First-principles data

According to r2SCAN meta-GGA, K2Mo3S4 (space group R-3) has a shear modulus of 8 GPa and a Young's modulus of 22 GPa.
According to r2SCAN+rVV10, C8H8Ag2N4O5S (space group P-1) has a shear modulus of 9.7 GPa, a Young's modulus of 26.9 GPa, a Poisson ratio of 0.38, a mass per unit volume of 2.92 g/cc, a bulk modulus of elasticity of 29.2 GPa and an elastic anisotropy (universal index) of 12.
At the r2SCAN meta-GGA level, Ba2 In3 Sn4 Zn1 (space group No. 115) shows a shear modulus of 14.4 GPa, a Young's modulus of 38.8 GPa, a Poisson ratio of 0.35, a mass per unit volume of 6.35 g/cc, a bulk modulus of elasticity of 42.6 GPa and an elastic anisotropy (universal index) of 1.7.
At the r2SCAN meta-GGA level, I1 N1 Si1 (space group No. 29) shows a shear modulus of 26 GPa and a Young's modulus of 64 GPa.
At the r2SCAN meta-GGA level, triclinic Mg2V2O7 shows a shear modulus of 47 GPa and a Young's modulus of 120 GPa.
At the r2SCAN meta-GGA level, Co3 Ga1 Mg2 (space group No. 166) shows a shear modulus of 68.6 GPa, a Young's modulus of 172 GPa, a Poisson ratio of 0.26, a mass per unit volume of 5.86 g/cc, a bulk modulus of elasticity of 117 GPa and an elastic anisotropy (universal index) of 0.32.
At the r2SCAN meta-GGA level, Cd1 Ge1 In3 N5 (space group No. 4) shows a shear modulus of 62 GPa and a Young's modulus of 164 GPa.
According to r2SCAN meta-GGA, Ag2InAlO4 (space group P-3m1) has a shear modulus of 38.9 GPa, a Young's modulus of 107 GPa, a Poisson ratio of 0.38, a mass per unit volume of 6.82 g/cc, a bulk modulus of elasticity of 139 GPa and an elastic anisotropy (universal index) of 7.1.
At the r2SCAN+U level, Li1 Mo2 O4 (space group No. 9) shows a shear modulus of 45 GPa and a Young's modulus of 115 GPa.
According to r2SCAN meta-GGA, In3 Pt2 Y3 (space group No. 189) has a shear modulus of 38.2 GPa, a Young's modulus of 100 GPa, a Poisson ratio of 0.31, a mass per unit volume of 8.92 g/cc, a bulk modulus of elasticity of 87.7 GPa and an elastic anisotropy (universal index) of 0.45.
According to r2SCAN meta-GGA, Pt5 Sc6 (space group No. 71) has a shear modulus of 41.4 GPa, a Young's modulus of 112 GPa, a Poisson ratio of 0.35, a mass per unit volume of 9.98 g/cc, a bulk modulus of elasticity of 124 GPa and an elastic anisotropy (universal index) of 0.27.
According to r2SCAN+rVV10, Ba11Nb6S28 (space group P1) has a shear modulus of 18.3 GPa, a Young's modulus of 48.2 GPa, a Poisson ratio of 0.32, a mass per unit volume of 4.30 g/cc, a bulk modulus of elasticity of 43.5 GPa and an elastic anisotropy (universal index) of 0.86.
According to r2SCAN meta-GGA, BaMg2Bi2 (space group P-3m1) has a shear modulus of 24 GPa and a Young's modulus of 59 GPa.
According to r2SCAN+rVV10, Ce1 Cs2 Sc2 Se6 (space group No. 12) has a shear modulus of 18.0 GPa, a Young's modulus of 46.0 GPa, a Poisson ratio of 0.27, a mass per unit volume of 4.55 g/cc, a bulk modulus of elasticity of 33.9 GPa and an elastic anisotropy (universal index) of 0.91.
At the r2SCAN+rVV10 level, K3Ge(OH)S3·H2O (space group No. 2) shows a shear modulus of 12 GPa and a Young's modulus of 30 GPa.
According to r2SCAN+rVV10, C9H5N3S (space group No. 2) has a shear modulus of 6.0 GPa, a Young's modulus of 15.7 GPa, a Poisson ratio of 0.30, a mass per unit volume of 1.61 g/cc, a bulk modulus of elasticity of 11.8 GPa and an elastic anisotropy (universal index) of 6.8.
According to r2SCAN meta-GGA, Cd1 Na1 O4 P1 (space group No. 62) has a shear modulus of 37.5 GPa, a Young's modulus of 98.5 GPa, a Poisson ratio of 0.31, a mass per unit volume of 4.29 g/cc, a bulk modulus of elasticity of 87.3 GPa and an elastic anisotropy (universal index) of 0.18.
At the r2SCAN+rVV10 level, ordered RbBr0.2Cl0.8 (space group No. 12) shows a shear modulus of 8.4 GPa, a Young's modulus of 21.8 GPa, a Poisson ratio of 0.30, a mass per unit volume of 2.99 g/cc, a bulk modulus of elasticity of 17.9 GPa and an elastic anisotropy (universal index) of 3.7.
According to r2SCAN meta-GGA, CaRh5P2 (space group Immm) has a shear modulus of 62.8 GPa, a Young's modulus of 169 GPa, a Poisson ratio of 0.34, a mass per unit volume of 8.36 g/cc, a bulk modulus of elasticity of 177 GPa and an elastic anisotropy (universal index) of 2.3.
According to r2SCAN meta-GGA, Ge1 Mo1 Si1 (space group No. 129) has a shear modulus of 141 GPa and a Young's modulus of 337 GPa.
According to r2SCAN meta-GGA, Te2 Zr3 (space group No. 139) has a shear modulus of 29 GPa and a Young's modulus of 69 GPa.
According to r2SCAN meta-GGA, Cu1 Ge2 Zr1 (space group No. 129) has a shear modulus of 78.5 GPa, a Young's modulus of 195 GPa, a Poisson ratio of 0.24, a mass per unit volume of 7.55 g/cc, a bulk modulus of elasticity of 126 GPa and an elastic anisotropy (universal index) of 0.29.
At the r2SCAN meta-GGA level, CuZnRhO4 (space group Imma) shows a shear modulus of 60.0 GPa, a Young's modulus of 163 GPa, a Poisson ratio of 0.36, a mass per unit volume of 6.63 g/cc, a bulk modulus of elasticity of 188 GPa and an elastic anisotropy (universal index) of 0.36.
According to r2SCAN meta-GGA, Fe4 Nb1 Ti5 (space group No. 123) has a shear modulus of 93 GPa and a Young's modulus of 238 GPa.